First-principles data

compound & symmetry & functional & lowest ω$_{opt}$(Γ) (< 0 if imaginary) [cm⁻¹] \\
\hline
Cs1 I4 K2 Tl1 & No. 10 & HISS & 23.00 \\
Cd1 Se2 Sn1 & No. 123 & PET-OMat-S (machine-learned potential) & 17.71 \\